First-principles data

FrCsAgAlCl6 (space group F-43m) was studied in DFT-PBEsol, where its lowest ω_opt(Γ) (< 0 if imaginary) equals 48.60 cm-1, its mean high-frequency relative permittivity equals 3.604, its long-wavelength refractive index n∞ averaged over polarisation directions equals 1.899 and its double refraction (ne − no) equals 0.000. Within DFT-r2SCAN, Zn5S4Te (space group I-4) is found to have a lowest ω_opt(Γ) (< 0 if imaginary) of 83.36 cm-1, an isotropic average of the lattice thermal conductivity tensor at 300 K of 17.54 W m-1 K-1, a lattice thermal conductivity perpendicular to the c axis at 300 K of 17.83 W m-1 K-1, a c-axis lattice thermal conductivity at 300 K of 16.96 W m-1 K-1 and an average lattice thermal conductivity of the isotopically pure crystal at 300 K of 18.90 W m-1 K-1. stannite Cu2ZnGeSe4 (space group I-42m) (+2% biaxial strain in the (001) plane) was studied in SOGGA, where its lowest ω_opt(Γ) (< 0 if imaginary) equals 56.55 cm-1. BaCaNb2O6 (space group P4/mmm) was studied in SevenNet-0 (machine-learned potential), where its lowest ω_opt(Γ) (< 0 if imaginary) equals -100.5 cm-1. ZnTiGa2 (space group P4/mmm) (on the lattice of MgTiGa2) was studied in DFT (LDA), where its lowest ω_opt(Γ) (< 0 if imaginary) equals 130.6 cm-1. Within DFT-PBEsol, ScAlSn (space group Cmcm) is found to have a lowest ω_opt(Γ) (< 0 if imaginary) of 70.91 cm-1, a total EPC strength λ of 0.412 and an electron mean free path λ (300 K) of 6.775 nm. 2H-NbS2 was studied in GFN1-xTB (tight binding) (remark: doubtful: it relaxed to a cell whose proportions differ from the given one's by over 8%), where its lowest ω_opt(Γ) (< 0 if imaginary) equals -37.16 cm-1. Within DFT-r2SCAN, Ca2AuCuP2 (space group P-6m2) (-0.5% biaxial strain parallel to (10-10)) is found to have a lowest ω_opt(Γ) (< 0 if imaginary) of 74.46 cm-1.